Simulation summary

ordered Sn₀.₂₅Ge₀.₇₅Te in #160, neutral Te antisite on the Ge site, 32-atom cell, from the pure elements by DFT-HSE06 (remark: doubtful: it includes the strain energy of another functional's geometry) => formation energy 1.20 eV
RbPbIO₆ in #182 by DFT-r2SCAN => computed band-gap energy 2.05 eV
anatase TiO₂ in #141, substitutional Mg on the Ti site adjacent to substitutional Y on the Ti site by DFT-HSE06 => E_b for (Mg_Ti-Y_Ti)⁻¹ formed from Mg_Ti⁰ + Y_Ti⁻¹ (positive if bound) 0.52 eV, E_b for (Mg_Ti-Y_Ti)⁻³ formed from Mg_Ti⁻² + Y_Ti⁻¹ (positive if bound) -0.16 eV
LaAgSeSO₈ in #156 by SevenNet-0 (machine-learned potential) (remark: doubtful: the cell and its end members may not have kept one structure) => LaAgS₂O₈–LaAgSe₂O₈ mixing energy (P3̄m1 endmembers as reference) 5.924 meV atom⁻¹
HgCd₂S₃ in #36, S antisite on the Hg site by r2SCAN+rVV10 with HSE06 band edges (remark: further charges may be stable) => N_unpaired (q = +2) 0.00, N_unpaired (q = +1) 1, N_unpaired (q = 0) 0.00, N_unpaired (q = -2) 0.00
zinc-blende GaP, Sb interstitial migration, q=+1 by RPA+ on r2SCAN's orbitals => activation energy for 3D migration 1.17 eV
NbGa₃/GaP(100) contact by r2SCAN with HSE06 band edges (remark: this method failed its lab check) => n-type Schottky barrier 1.43 eV, p-type Schottky barrier 0.80 eV
Ba₂NpPuO₆ in #12 by r2SCAN+U => atomic volume 17.0 Å^3/atom
C₁₂H₁₉N₅O₂ in #2 by r2SCAN+rVV10 => ratio of bulk to shear moduli (K/G) 2.06, longitudinal sound velocity 4.26 km s⁻¹, sound velocity v_T (shear mode) 2.31 km s⁻¹, mean acoustic wave velocity 2.58 km s⁻¹, Debye temp. 388 K, minimal lattice thermal conductivity (k_min) 1.3 W/m·K
Y₂IrB₆ in #55 by DFT-r2SCAN => average Y Bader charge 1.72 e, average Ir Bader charge -0.43 e, average B Bader charge -0.50 e
CrUSe₃ in #62, at 600 K by DFT-r2SCAN => κ_L ∥ a (within one 100 nm grain) 0.64 W/m·K, κ_L ∥ b (within one 100 nm grain) 0.61 W/m·K, κ_L ∥ c (within one 100 nm grain) 0.49 W/m·K
W3VMn8 in P3m1, +2.4% biaxial strain in the (0001) plane by LAK => electronic DOS in a window of about ±0.4 eV centered on the Fermi energy 1.273 states/eV per atom
Cs₂HfBr₂Cl₃I in #42 by DFT-r2SCAN (remark: doubtful) => effective mass of electrons 1.58 m₀
PbMnO(BO₃) in #62 by r2SCAN+U => mean on-site force constant Φ_ii of Pb 116 N/m, mean on-site force constant Φ_ii of Mn 334 N/m, mean on-site force constant Φ_ii of B 585 N/m, mean on-site force constant Φ_ii of O 281 N/m
P63/mmc Cd(10-11) on F-43m CdS(110) by r2SCAN+rVV10 => shortest interfacial contact distance 2.64 Å, interface dipole -0.72 eV
AgInP₂O₇ in #14 by DFT-r2SCAN => static relative permittivity 8.9